DFT results

With DFT (r2SCAN), we obtain for Zn2Si2O3(PO4)2 (P1) a calculated density of 3.25 g/cc and a crystal binding energy relative to isolated atoms of 5.41 eV/atom.
With DFT (r2SCAN), we obtain for Nb5VN10 (Cm) a calculated density of 5.43 g/cc, an energy relative to the most stable decomposition products of 62 meV atom⁻¹ and a crystal binding energy relative to isolated atoms of 6.30 eV/atom.
With DFT (r2SCAN), we obtain for CaMnH3 (Pm-3m) a calculated density of 3.32 g/cc, an energy relative to the most stable decomposition products of 145 meV atom⁻¹, a crystal binding energy relative to isolated atoms of 2.79 eV/atom and an electronic DOS g(E_F) of 0.46 per eV per atom.
Calculations on P2TeO7 (P21/c) with r²SCAN+rVV10 yield a calculated density of 3.70 g/cc, an energy relative to the most stable decomposition products of 23 meV atom⁻¹ and a crystal binding energy relative to isolated atoms of 4.88 eV/atom.